r2SCAN predicts that BaCuSn in P63/mmc has a unit-cell volume of 181.1 Å³, a number of formula units Z of 2 and a volume per atom of 30.19 Å³.

r2SCAN predicts that La2IrGaSb in P4/mmm has a unit-cell volume of 146.3 Å³, a number of formula units Z of 1 and a volume per atom of 29.26 Å³.

rigid-ion Morse (force field) predicts that ordered Sn0.5Si0.5O2 in P2 has a unit-cell volume (18 atoms) of 288.6 Å³ and a volume per atom of 16.04 Å³.

r²SCAN+D4 gives LiGa(CN)4 in P-43m a unit-cell volume of 204.8 Å³, a number of atoms in the cell of 10 and a volume per atom of 20.48 Å³.

CHGNet 0.3.0 (machine-learned potential) predicts that Ge3Si3C2 in Pmm2 (remark: doubtful: it relaxed to a cell whose proportions differ from the given one's by over 8%) has a unit-cell volume of 125.9 Å³ and a number of formula units Z of 1.

r2SCAN gives Sc5InGaN7 in R3m a unit-cell volume (hexagonal axes) of 476.7 Å³, a number of atoms in the cell of 42 and a volume per atom of 11.35 Å³.

PET-OMat-S (machine-learned potential) predicts that Hf3Zr2O10 in R-3m has a unit-cell volume (hexagonal axes) of 494.5 Å³ and a number of atoms in the cell of 45.

r²SCAN+rVV10 predicts that Ba5H2O2I4 in P-4 has a unit-cell volume of 839.5 Å³ and a number of atoms in the cell of 26.

r2SCAN predicts that Zr4TiN5 in C2/m has a unit-cell volume of 231.8 Å³ and a number of formula units Z of 2.

r2SCAN gives KHf2O3F3 in P-6 a unit-cell volume (9 atoms) of 101.8 Å³.

PBE predicts that K3Cl2Br in P-3m1 has a unit-cell volume of 177.4 Å³ and a number of formula units Z of 1.

r²SCAN+rVV10 predicts that V3PdSb3 in C2/m has a unit-cell volume (Z = 4) of 534.5 Å³ and a volume per atom of 19.09 Å³.

r²SCAN+rVV10 gives Rb3NpSn2Te6 in C2/m a unit-cell volume (Z = 2) of 901.4 Å³ and a volume per atom of 37.56 Å³.

MACE-MPA-0+D3(BJ) (machine-learned potential) gives HfSi2N4 in Pm a unit-cell volume of 170.1 Å³ and a number of formula units Z of 2.

r²SCAN+U+rVV10 gives CoTeO4 in P21/c a unit-cell volume of 133.2 Å³, a number of atoms in the cell of 12 and a volume per atom of 11.10 Å³.

PBEsol gives Lu2SnO in P4/nmm a unit-cell volume of 160.6 Å³ and a number of atoms in the cell of 8.

r²SCAN+rVV10 predicts that Sc3Nb3Os8Sn2 in Pm-3m has a unit-cell volume of 257.3 Å³ and a number of atoms in the cell of 16.

r2SCAN gives Tb2ZrSe5 in Pnma a unit-cell volume (32 atoms) of 751.4 Å³.

PBE gives GaAlO3 in R-3 a unit-cell volume (hexagonal axes) of 286.2 Å³ and a number of atoms in the cell of 30.

r2SCAN gives BaSi3 in P63/mmc a unit-cell volume of 187.5 Å³, a number of formula units Z of 2 and a volume per atom of 23.44 Å³.

PBEsol gives Cu3AgHg2Sn2S4Se4 in P1 a unit-cell volume of 369.9 Å³ and a number of formula units Z of 1.

MACE-MPA-0 (machine-learned potential) predicts that V3InO6 in R3 has a unit-cell volume (hexagonal axes, Z = 3) of 336.6 Å³ and a volume per atom of 11.22 Å³.

PET-OMAD-S (machine-learned potential) predicts that Ni5Al3 in Cmmm has a unit-cell volume (16 atoms) of 181.1 Å³.

r²SCAN+U gives Tl2SrMnF6 in Pmmn a unit-cell volume (Z = 2) of 360.4 Å³.

r²SCAN+rVV10 gives rhombohedral barium cyanamide a unit-cell volume (hexagonal axes) of 1408 Å³ and a number of formula units Z of 18.

SevenNet-l3i5+D3(BJ) (machine-learned potential) gives PdHgF6 in R-3 a unit-cell volume (hexagonal axes, 24 atoms) of 343.0 Å³.

MACE-MPA-0 (machine-learned potential) predicts that Ag2InGaSeTe3 in P1 has a unit-cell volume of 254.6 Å³ and a number of atoms in the cell of 8.

LDA predicts that Ag2PbBiI in P3m1 has a unit-cell volume of 143.2 Å³ and a number of formula units Z of 1.

SevenNet-l3i5 (machine-learned potential) gives Al3SbAs2O12 in C2 a unit-cell volume of 541.0 Å³, a number of atoms in the cell of 36 and a volume per atom of 15.03 Å³.

optB86b-vdW gives Ni6SiSb in P4/mmm a unit-cell volume of 93.53 Å³ and a number of atoms in the cell of 8.

r²SCAN+rVV10 gives InTaS4 in P1 a unit-cell volume of 1591 Å³ and a number of atoms in the cell of 72.

r²SCAN+rVV10 predicts that HgMn4Te4 in P4/nmm has a unit-cell volume (18 atoms) of 521.6 Å³ and a volume per atom of 28.98 Å³.